First-principles data

| Crystal | Symmetry | Method | Remark | Result | experiment |
|---|---|---|---|---|---|
| Sr$_{2}$Ag(AsO$_{4}$)$_{2}$ | C2/m, #12 | r2SCAN meta-GGA | - | density 4.49 g/cm³; energy above competing phases 21 meV/atom; cohesive energy 4.63 eV/atom | - |
| NiZn2 | P63/mmc | r2SCAN meta-GGA | - | density 8.45 g/cm³; cohesive energy 2.65 eV/atom; states at Fermi level 0.451 per eV per atom | - |
| ordered In$_{0.375}$Ga$_{0.125}$Al$_{0.5}$As | P$\bar{4}$2m, #111 | r2SCAN meta-GGA | - | density 4.69 g/cm³; energy above competing phases 14 meV/atom; cohesive energy 3.46 eV/atom | - |
| intermetallic TiCu | P4/nmm, #129 | DFT (PBEsol) | - | density 6.61 g/cm³; energy above competing phases 154 meV/atom; states at Fermi level 0.96 per eV per atom | TiCu (amorphous): density = 6.25 g/cm³ |
| barium strontium titanium oxide (BaSr$_{2}$TiO$_{5}$) | P4/ncc, #130 | r²SCAN+U | - | density 5.11 g/cm³; energy above competing phases 24 meV/atom | - |
| Hf24Ge15Bi | Imm2 | r2SCAN meta-GGA | - | density 12.17 g/cm³; energy above competing phases 24 meV/atom; cohesive energy 6.04 eV/atom; states at Fermi level 0.54 per eV per atom | - |
| MgGa$_{2}$SiAs$_{4}$ | Ama2, #40 | HSE06 hybrid DFT | - | density 4.397 g/cm³; mean distance to the nearest neighbour 2.401 Å; lattice constant a 8.003 Å; lattice constant b 8.030 Å; lattice constant c 11.55 Å | - |
| Ca(N$_{3}$)$_{2}$ | Fddd, #70 | r2SCAN meta-GGA | - | density 2.24 g/cm³; energy above competing phases 86 meV/atom; cohesive energy 4.60 eV/atom | density = 2.2 g/cm³ |
| a-Ga$_{0.38}$In$_{0.34}$Zn$_{0.28}$O$_{1.36}$ | - | r²SCAN+rVV10 | a learned potential made the glass | density 5.84 g/cm³ | - |
| mullite-type Bi$_{2}$Ga$_{4}$O$_{9}$ | - | r2SCAN meta-GGA | - | density 7.14 g/cm³; energy above competing phases -21 meV/atom; cohesive energy 4.61 eV/atom | - |
| B$_{17}$Fe$_{77}$Si$_{6}$ amorphous alloy | - | r2SCAN meta-GGA | a learned potential made the glass | density 7.189 g/cm³; mean coordination 12.22; mean bond length 2.486 Å; formation energy -0.007 eV/atom | - |
| barium oxide (BaO$_{2}$) | Cmcm, #63 | DFT (PBEsol) | - | density 4.706 g/cm³; mean distance to the nearest neighbour 1.853 Å; lattice constant a 5.994 Å; lattice constant b 7.720 Å; lattice constant c 5.164 Å; mean distance from the Ba site to its 8 nearest neighbours 2.672 Å | BaO2 (tetragonal, I4/mmm): density = 5.43 g/cm³ |